Computed values

Compound; Space group; Case; Method; Remark; Result
Pt8La2Si; Amm2; -; r2SCAN; -; "convex hull distance ΔE_hull 0.0 meV per atom; E_coh per atom 6.30 eV atom⁻¹; DOS(EF) 0.43 per eV per atom; γ_bare 11.0 mJ/(mol K²); crystallographic density Dx 15.02 g/cm^3; DFT+SOC formation energy -0.997 eV atom⁻¹"
amorphous Fe72Si14P7Ta7; -; -; r2SCAN; "a learned potential made the glass; some cells are partly ordered"; "vibrational entropy S_vib at 300 K 3.40 k_B per atom; zero-point vibrational energy (ZPVE) 40.0 meV per atom"
PtRh2Sc3; P4/mmm; under biaxial strain of -1% in the (001) plane; PBEsol+DMFT; -; Sommerfeld coefficient γ 6.924 mJ/(mol K²)
AuPdV; C2/c; -; r2SCAN; -; "convex hull distance ΔE_hull 0.0 meV per atom; E_coh per atom 4.32 eV atom⁻¹; DOS(EF) 0.33 per eV per atom; γ_bare 2.31 mJ/(mol K²); crystallographic density Dx 12.71 g/cm^3; DFT+SOC formation energy -0.275 eV atom⁻¹"
PdAgTa; Ama2; -; PBEsol+DMFT; -; Sommerfeld coefficient γ 2.082 mJ/(mol K²)
AlTaTiC; P-6m2; -; r2SCAN; -; "convex hull distance ΔE_hull 0.0 meV per atom; E_coh per atom 6.70 eV atom⁻¹; DOS(EF) 0.33 per eV per atom; γ_bare 3.12 mJ/(mol K²); crystallographic density Dx 7.94 g/cm^3; DFT+SOC formation energy -0.734 eV atom⁻¹"
Mg2Sr6Ba; P4/mmm; -; r2SCAN; -; "convex hull distance ΔE_hull 87 meV per atom; E_coh per atom 1.76 eV atom⁻¹; DOS(EF) 0.93 per eV per atom; γ_bare 19.80 mJ/(mol K²); crystallographic density Dx 2.55 g/cm^3"
GaZn2Ti3; P-3m1; in the Sc3Zn2Ga lattice; PBEsol+DMFT; -; Sommerfeld coefficient γ 23.568 mJ/(mol K²)